Calculated properties

DFT (r2SCAN) gives Ag₃Hg (space group Amm2, no. 38) a magnetic moment of 0.00 μB/formula unit.
r²SCAN+rVV10 gives BeWN₂ (space group P6₃mc, no. 186) a net magnetic moment of 0.00 μB per formula unit.
MS-B86bl predicts that Mn₂PtGe (space group P4/mmm, no. 123) (remark: other calculations of this phase find no net moment) has a total magnetic moment of 5.60 μB per formula unit.
DFT (r2SCAN) predicts that CaCo₂P₂ (space group P4/nmm, no. 129) (remark: the magnetic order is undecided) has a magnetic moment of 0.00 μB/formula unit.
DFT (r2SCAN) predicts that Ta₂CN (space group I4₁/amd, no. 141) has a total magnetic moment of 0.00 μB per formula unit.
rev-vdW-DF2 gives Rb₂LiAlH₆ (space group Fm3̄m, no. 225) a total spin moment per formula unit of 0.00 μB.
PBE+U gives KFeCrF₆ (space group Imma, no. 74) a net moment per formula unit of 0.00 μB.
r²SCAN+U predicts that Ba₄Mo₃O₁₀ (space group I4/mmm, no. 139) has a total spin moment of 0.00 μB/formula unit.
r²SCAN+U predicts that Ca₃BiMn₄O₁₂ (space group Pm, no. 6) has a net magnetic moment of 13.0 μB/formula unit.
DFT (r2SCAN) gives SrCuAs (space group P63/mmc) a magnetic moment per formula unit of 0.00 μB.
DFT (r2SCAN) predicts that wurtzite HgTe (space group P63mc) has a total spin moment per formula unit of 0.00 μB.
r²SCAN+rVV10 predicts that Lu₃As₂Se (space group Immm, no. 71) has a magnetic moment of 0.00 μB/formula unit.